According to r2SCAN+rVV10 with HSE06 band edges, N at the Se position (N_Se) in SrIn2Se4 in Fddd (32h site at (0.01, 0.0, 0.16), under the most favorable growth conditions for the defect) has a formation energy at the VBM for charge state +2 of 2.71 eV, a formation energy at the VBM for charge state 0 of 3.26 eV and a formation energy at the VBM for charge state -1 of 4.13 eV. At the r2SCAN with HSE06 band edges level, H in an interstitial position (H_i) in Ta2RuPtSn2 in I-42d (under the most favorable growth conditions for the defect) shows a formation energy at the VBM for charge state +1 of 0.36 eV and a formation energy at the VBM for charge state -1 of 2.86 eV. According to r2SCAN with HSE06 band edges, vanadium at the Al position in zinc-blende AlAs in F-43m (under the most favorable growth conditions for the defect) has a formation energy at the VBM for charge state +2 of 1.34 eV, a formation energy at the VBM for charge state +1 of 1.11 eV, a formation energy at the VBM for charge state 0 of 1.25 eV, a formation energy at the VBM for charge state -1 of 3.10 eV and a formation energy at the VBM for charge state -2 of 5.91 eV. At the r2SCAN with HSE06 band edges level, N at the O position (N_O) in NaPr(SeO4)2 in P-1 (2i site at (0.27, 0.8, 0.98), in equilibrium with the host's decomposition products) (remark: further charges may be stable) shows a formation energy at the VBM for charge state 0 of 4.26 eV and a formation energy at the VBM for charge state -1 of 7.96 eV. At the r2SCAN with HSE06 band edges level, O vacancy in BaSi4O9 in P-6c2 (site 12l at 0.11 0.44 0.11, in the growth that favours it most) (remark: further charges may be stable) shows a formation energy at the VBM for charge state +1 of -1.48 eV and a formation energy at the VBM for charge state 0 of 1.52 eV. At the r2SCAN with HSE06 band edges level, an O interstitial (O_i) in RbNa2BO3 in Pmmn (under the most favorable growth conditions for the defect) (remark: further charges may be stable) shows a formation energy at the VBM for charge state 0 of 2.32 eV, a formation energy at the VBM for charge state -1 of 4.62 eV and a formation energy at the VBM for charge state -2 of 7.95 eV. At the r2SCAN with HSE06 band edges level, a F-on-O antisite (F_O) in Ba2Ti4O9F2 in C2/m (4i site at (0.12, 0, 0.35), under the growth conditions most favorable for the defect) (remark: further charges may be stable) shows a formation energy at the VBM for charge state +1 of -3.36 eV. At the r2SCAN with HSE06 band edges level, a Sn-on-Sr antisite (Sn_Sr) in Ruddlesden-Popper Sr2SnO4 in I4/mmm (under the most favorable growth conditions for the defect) (remark: further charges may be stable) shows a formation energy at the VBM for charge state +2 of -2.83 eV, a formation energy at the VBM for charge state +1 of -0.16 eV and a formation energy at the VBM for charge state 0 of 1.66 eV.